C5H6N6S4 (P-1, No. 2) by r²SCAN+rVV10 -> single-crystal elastic constant C45 -2.2 GPa, single-crystal elastic constant C46 0.5 GPa, single-crystal elastic constant C56 1.4 GPa
Al3Ga2Mg3Pd (P-62m, No. 189) by r2SCAN -> single-crystal elastic constant C11 111 GPa, single-crystal elastic constant C12 51.2 GPa, single-crystal elastic constant C13 73.3 GPa, single-crystal elastic constant C33 76.2 GPa, single-crystal elastic constant C44 37.5 GPa
Ge3Ni4Si (Pm, No. 6) by r2SCAN -> single-crystal elastic constant C46 1.7 GPa
Pt2VS6 (P-1) by r²SCAN+rVV10 -> single-crystal elastic constant C44 44.1 GPa, single-crystal elastic constant C55 16.1 GPa, single-crystal elastic constant C66 18.5 GPa, single-crystal elastic constant C14 3.7 GPa, single-crystal elastic constant C15 -2.7 GPa, single-crystal elastic constant C16 -2.6 GPa
Bi3Ca2Pt2 (C2/m, No. 12) by r²SCAN+rVV10 -> single-crystal elastic constant C44 23.1 GPa, single-crystal elastic constant C55 17.0 GPa, single-crystal elastic constant C66 22.6 GPa, single-crystal elastic constant C15 -2.3 GPa, single-crystal elastic constant C25 -7.0 GPa, single-crystal elastic constant C35 5.3 GPa
Ni3TeO6 (P21/c) by r²SCAN+U -> single-crystal elastic constant C11 335 GPa, single-crystal elastic constant C12 128 GPa, single-crystal elastic constant C13 88.2 GPa, single-crystal elastic constant C22 306 GPa, single-crystal elastic constant C23 107 GPa, single-crystal elastic constant C33 205 GPa
C4HfTi5 (C2/m, No. 12) by r2SCAN -> single-crystal elastic constant C44 87.1 GPa, single-crystal elastic constant C55 90.5 GPa, single-crystal elastic constant C66 134 GPa, single-crystal elastic constant C15 -4.1 GPa, single-crystal elastic constant C25 -4.5 GPa, single-crystal elastic constant C35 -22.4 GPa
As2GeLa6Se3 (C2/m, No. 12) by r²SCAN+rVV10 -> single-crystal elastic constant C44 71.3 GPa, single-crystal elastic constant C55 33.9 GPa, single-crystal elastic constant C66 29.8 GPa, single-crystal elastic constant C15 20.2 GPa, single-crystal elastic constant C25 -9.9 GPa, single-crystal elastic constant C35 -7.2 GPa
Ta3NbMn8 (P3m1) by r2SCAN -> single-crystal elastic constant C11 262 GPa, single-crystal elastic constant C12 21.0 GPa, single-crystal elastic constant C13 53.1 GPa, single-crystal elastic constant C33 293 GPa, single-crystal elastic constant C44 105 GPa, single-crystal elastic constant C14 -0.2 GPa
Mg3Rh2Ag (P4/mmm) by r2SCAN -> single-crystal elastic constant C11 158 GPa, single-crystal elastic constant C12 86.4 GPa, single-crystal elastic constant C13 71.1 GPa, single-crystal elastic constant C33 155 GPa, single-crystal elastic constant C44 61.2 GPa, single-crystal elastic constant C66 74.9 GPa
Ba4C4F2MgN8 (P2_1/c, No. 14) by r2SCAN -> single-crystal elastic constant C46 -4.8 GPa
Ca2GaGeP (P2_1/m, No. 11) by r²SCAN+rVV10 -> single-crystal elastic constant C46 0.6 GPa
CuNbO3F (P-1) by r2SCAN -> single-crystal elastic constant C45 -14.8 GPa, single-crystal elastic constant C46 0.4 GPa, single-crystal elastic constant C56 -1.3 GPa
CuO6TeZn2 (P2_1/c, No. 14) by r2SCAN -> single-crystal elastic constant C46 20.9 GPa
alpha-O5V2 by r²SCAN+rVV10 -> single-crystal elastic constant C11 270 GPa, single-crystal elastic constant C12 131 GPa, single-crystal elastic constant C13 41.6 GPa, single-crystal elastic constant C22 221 GPa, single-crystal elastic constant C23 56.8 GPa, single-crystal elastic constant C33 48.5 GPa
In2MgTe4 (P-42m, No. 111) by r²SCAN+rVV10 and r²SCAN -> single-crystal elastic constant C11 44.0 GPa, single-crystal elastic constant C12 28.7 GPa, single-crystal elastic constant C13 22.5 GPa, single-crystal elastic constant C33 37.8 GPa, single-crystal elastic constant C44 19.8 GPa, single-crystal elastic constant C66 24.6 GPa
Al9Ir3Zr2 (Cmcm, No. 63) by r2SCAN -> single-crystal elastic constant C11 320 GPa, single-crystal elastic constant C12 94.9 GPa, single-crystal elastic constant C13 78.9 GPa, single-crystal elastic constant C22 324 GPa, single-crystal elastic constant C23 81.5 GPa, single-crystal elastic constant C33 287 GPa
Bi3InSe6 (Cmc2_1, No. 36) by r²SCAN+rVV10 -> single-crystal elastic constant C11 85.3 GPa, single-crystal elastic constant C12 25.3 GPa, single-crystal elastic constant C13 42.6 GPa, single-crystal elastic constant C22 70.6 GPa, single-crystal elastic constant C23 32.5 GPa, single-crystal elastic constant C33 75.8 GPa
IrLu6O12 (R-3, No. 148) by r2SCAN -> single-crystal elastic constant C11 258 GPa, single-crystal elastic constant C12 134 GPa, single-crystal elastic constant C13 105 GPa, single-crystal elastic constant C33 277 GPa, single-crystal elastic constant C44 84.2 GPa, single-crystal elastic constant C14 -9.2 GPa
CMgNa3O7P (P2_1/m, No. 11) by r2SCAN -> single-crystal elastic constant C44 3.0 GPa, single-crystal elastic constant C55 41.4 GPa, single-crystal elastic constant C66 31.6 GPa, single-crystal elastic constant C15 7.6 GPa, single-crystal elastic constant C25 4.5 GPa, single-crystal elastic constant C35 -0.3 GPa
CrFe5Al6 (Cmmm) by r2SCAN -> single-crystal elastic constant C44 109 GPa, single-crystal elastic constant C55 110 GPa, single-crystal elastic constant C66 146 GPa
Cu8P4Sr (I4/m, No. 87) by r2SCAN -> single-crystal elastic constant C16 0.8 GPa
AsLaNNi (P4/nmm, No. 129) by r2SCAN -> single-crystal elastic constant C11 215 GPa, single-crystal elastic constant C12 80.2 GPa, single-crystal elastic constant C13 97.8 GPa, single-crystal elastic constant C33 275 GPa, single-crystal elastic constant C44 81.7 GPa, single-crystal elastic constant C66 52.3 GPa
Rh9Si5Y4 (R-3m, No. 166) by r2SCAN -> single-crystal elastic constant C11 298 GPa, single-crystal elastic constant C12 88.5 GPa, single-crystal elastic constant C13 122 GPa, single-crystal elastic constant C33 324 GPa, single-crystal elastic constant C44 70.1 GPa, single-crystal elastic constant C14 6.4 GPa